| compound | symmetry | system | theory | result | expt. |
|---|---|---|---|---|---|
| Y2PtAu | Pmc2_1 | - | r2SCAN | yttrium 4d occupation number per atom 2.0; band center ε_4d − EF of occupied Y states -2.57 eV; platinum 5d occupation number per atom 9.0; band center ε_5d − EF of occupied Pt states -3.34 eV; gold 5d occupation number per atom 9.5; band center ε_5d − EF of occupied Au states -5.40 eV | - |
| K4Mn3F12 | I4_1/amd | - | r2SCAN+U | electric field gradient (EFG) Vzz at potassium nuclei -0.60 ×10²¹ V/m²; asymmetry parameter η of the K EFG tensor 0.19; size of the K NMR quadrupolar coupling CQ 0.882 MHz; position of the highest-frequency peak in the potassium NQR spectrum 0.443 MHz | - |
| LiSrGdSe3 | C2/m | - | r2SCAN+rVV10 | me*[010] 0.28 mₑ; electron effective mass along c 0.40 mₑ; effective electron mass along a* 1.1 mₑ | - |
| ScTa12As8S8 | R3m | - | r2SCAN | atomic volume 18 Å³/atom | - |
| YCo4Al8 | I4/mmm | - | r2SCAN | interband contribution to ε2 at 3 eV 17; interband contribution to ε2 at 5 eV 13 | - |
| HfTi2InB | P4/mmm | - | r2SCAN | size of the Ti NMR quadrupolar coupling CQ 76.0 MHz; position of the highest-frequency peak in the titanium NQR spectrum 16.3 MHz; electric field gradient (EFG) Vzz at indium nuclei 3.18 ×10²¹ V/m²; asymmetry parameter η of the In EFG tensor 0.14; size of the In NMR quadrupolar coupling CQ 59.3 MHz; position of the highest-frequency peak in the indium NQR spectrum 9.87 MHz | - |
| Pd8Ge2As | Immm | - | r2SCAN | absorption cross section per unit volume of a small sphere in water from 400 to 700 nm 18 μm²/μm³; absorption cross section per unit volume of a small sphere in water from 700 to 1350 nm 4.2 μm²/μm³ | - |
| LiY2CrO6 | P2_1/c | - | r2SCAN + spin-orbit coupling | orbital magnetic moment of chromium with spins along [0.47 0 1] -0.024 μ_B; orbital magnetic moment of chromium with spins along [1 0 0.20] -0.020 μ_B | - |
| La2Fe2Al2C | C2/m | Lu at the La position, 1 in 8 | r2SCAN+rVV10+SOC | density of states N(E) averaged over approximately EF ± 0.4 eV 0.687 states/eV per atom | - |
| AmPN3 | C222_1 | - | r2SCAN | average QTAIM atomic volume of Am 18.0 Å3; average QTAIM atomic volume of P 3.6 Å3; average QTAIM atomic volume of N 14.8 Å3 | - |
| scandium orthoniobate | C2/m | - | PBEsol | Hill-averaged shear modulus GH 51.54 GPa; isotropic Young's modulus in the Voigt–Reuss–Hill (VRH) scheme 140.0 GPa; Poisson's ratio from the Hill-averaged bulk and shear moduli 0.359; aggregate compressional wave velocity VP 7.543 km/s; isotropic aggregate VS 3.542 km/s | - |
| Ti4NiInN2 | P-6m2 | - | r2SCAN | interband contribution to ε2 at 0.5 eV 50; interband contribution to ε2 at 0.75 eV 38; interband contribution to ε2 at 1 eV 34; interband contribution to ε2 at 1.25 eV 30; interband contribution to ε2 at 1.5 eV 30; interband contribution to ε2 at 2 eV 23 | - |
| Ni4BeZn3(001) | P4/mmm | no spin | r2SCAN | surface formation energy 2.1 J m-2 | - |
| BiWSbO6 | C2 | - | HSE06 | clamped-ion dielectric permittivity ε(∞) 5.00; refractive index n 2.24; birefringence δ 0.071; electronic zero-frequency reflectivity R(0) 0.146; clamped-ion polarisability 17.4 Å³ per formula unit | - |
| La2Ni3AgGe4 | P-4m2 | - | r2SCAN | unscreened plasma energy of the conduction electrons 4.50 eV; lowest principal unscreened plasma frequency 3.70 eV; ħω of the lowest plasmon 14.80 eV; solar absorptance at zero transmittance 45 %; T_lum (film thickness 10 nm) 32 %; width of the hyperbolic region 0.00 eV | - |
| CrFe11Si4 | R-3m | - | r2SCAN | bulk modulus 187 GPa | - |
| NiRh4Ir | C2/c | - | r2SCAN + spin-orbit coupling | Ni orbital magnetic moment (spin quantization axis along b) 0.049 μ_B | - |
| Al2S3 | Cc | - | r2SCAN | Pugh's ductility index (B/G) 1.47; vl 5.69 km/s; sound velocity vT (shear mode) 3.40 km/s; vm 3.76 km/s; θD 401 K; minimal lattice thermal conductivity (k_min) 0.89 W/(m K) | - |
| Nd2Co(SO4)2(TeO3)2 | P-1 | (010) surface, ending in O over O and O | r2SCAN+U | surface formation energy 0.4 J m-2 | - |
| C12H10Co2O11S2 | C2/c | - | r2SCAN+rVV10 | shear modulus 14.6 GPa; modulus of elasticity 39.1 GPa; ν 0.34; ρ 2.26 g/cm³; bulk modulus under hydrostatic loading 28.5 GPa; universal anisotropy index A^U 7.2 | - |
| MgAg4Au5 | P4/mmm | - | r2SCAN | N(EF) with SOC 0.27 per eV per atom | - |
| gallium monoarsenide | - | +6.75% shear strain between [001] and [110] | AM05 | calculated lowest direct band-gap energy E_dir 0.203 eV | unstrained GaAs (sphalerite, F-43m): band gap = 1.43 eV (at Γ) |
| C10H8N4 | P-1 | - | r2SCAN+rVV10 | energy spacing of the two uppermost valence bands 0.07 eV | - |
| CeFe4Al8 | I4/mmm | - | r2SCAN | slope of ln(magnetic moment) vs. ln(volume) 1.80; bulk modulus under hydrostatic loading 112 GPa | - |
| TiNb2B6 | P6/mmm | - | r2SCAN | size of the Nb NMR quadrupolar coupling CQ 37.1 MHz; position of the highest-frequency peak in the niobium NQR spectrum 6.18 MHz; electric field gradient (EFG) Vzz at boron nuclei -0.14 ×10²¹ V/m²; asymmetry parameter η of the B EFG tensor 0.79; size of the B NMR quadrupolar coupling CQ 0.136 MHz; position of the highest-frequency peak in the boron NQR spectrum 0.075 MHz | - |
| TiV2 | I4/mmm | - | r2SCAN | Drude plasma energy ħΩ_p 3.80 eV; RMS Fermi velocity 2.89 ×10⁵ m/s; ρ0λ product 10.8 ×10⁻¹⁶ Ω m²; lowest plasma frequency ωp 3.29 eV; largest principal plasma frequency 4.03 eV; resistivity × MFP along the best axis 9.53 ×10⁻¹⁶ Ω m² | - |
| Nb3SeIBr3Cl3 | P3m1 | - | r2SCAN+rVV10 | shear modulus 16.2 GPa; modulus of elasticity 40.8 GPa; ν 0.26; ρ 4.90 g/cm³; bulk modulus under hydrostatic loading 23.7 GPa; universal anisotropy index A^U 4.7 | - |
| SrMnGe | P4/nmm | - | r2SCAN+rVV10 | mean Bader charge on strontium atoms 1.30 e; mean Bader charge on manganese atoms 0.45 e; mean Bader charge on germanium atoms -1.75 e | - |
| InAl4Sb2P3 | Cm | - | r2SCAN | average bond length from Sb to its 4 closest atoms 2.654 angstrom; average bond length from P to its 4 closest atoms 2.447 angstrom | - |
| C16H32O4 | P-1 | - | HSE06 | calculated direct band gap 6.50 eV; calculated Eg (with SOC) 6.48 eV | - |
| mercury(II) orthoborate | R-3c | neutral missing Hg atom, Hg-rich | r2SCAN+rVV10 | defect formation energy without geometry optimisation 4.18 eV; change in net magnetisation 2 μ_B | - |
| Ca2NiZn | P2_1/m | - | r2SCAN | atomic volume 24 Å³/atom | - |